r2SCAN meta-GGA gives TaSb (space group P213) a cell volume of 158.9 Å³ and a number of formula units Z of 4.
MS2 gives bcc potassium a cell volume (2 atoms) of 148.2 Å³.
DFT (PBEsol) gives Ca2Rh2Sb (space group C2/c) a cell volume of 428.1 Å³ and a number of atoms in the cell of 20.
r2SCAN+rVV10 predicts that Mn$_{2}$FeGe (space group #216) has a cell volume (Z = 4) of 199.6 Å³.
DFT (PBEsol) gives Zr2TiN (space group P63/mmc) a cell volume (8 atoms) of 130.7 Å³ and a volume per atom of 16.34 Å³.
optB88-vdW gives Sr-åkermanite (strontium magnesium disilicate) (space group #113) a cell volume (24 atoms) of 334.8 Å³ and a volume per atom of 13.95 Å³.
r2SCAN+rVV10 gives zinc-blende InP (space group F-43m) a cell volume (Z = 4) of 203.9 Å³.
PBE+D3(BJ) gives Mg$_{2}$BrCl$_{3}$ (space group #2) a cell volume of 280.1 Å³ and a number of formula units Z of 2.